Simulation summary

At the r2SCAN + SOC level, mobile holes (h⁺) in ordered BaHf₀.₂₅Ti₀.₇₅O₃ (I4mm) shows a maximum PF/τ at 300 K of 13 ×10¹⁰ W/(m K² s), a maximum PF/τ at 600 K of 33 ×10¹⁰ W/(m K² s) and a maximum PF/τ at 900 K of 49 ×10¹⁰ W/(m K² s).
At the r2SCAN + SOC level, mobile holes (h⁺) in monazite-type bismuth phosphate shows a maximum PF/τ at 300 K of 11 ×10¹⁰ W/(m K² s), a maximum PF/τ at 600 K of 21 ×10¹⁰ W/(m K² s) and a maximum PF/τ at 900 K of 24 ×10¹⁰ W/(m K² s).
At the HSE06 + SOC level, electron carriers in WO₃ (tungsten trioxide) (Cmcm) shows a maximum PF/τ at 300 K of 17 ×10¹⁰ W/(m K² s), a maximum PF/τ at 600 K of 44 ×10¹⁰ W/(m K² s) and a maximum PF/τ at 900 K of 70 ×10¹⁰ W/(m K² s).
According to HSE06 + SOC, mobile holes (h⁺) in CrO₃ (chromium trioxide) (Ama2) has a maximum PF/τ at 300 K of 24 ×10¹⁰ W/(m K² s), a maximum PF/τ at 600 K of 42 ×10¹⁰ W/(m K² s) and a maximum PF/τ at 900 K of 51 ×10¹⁰ W/(m K² s).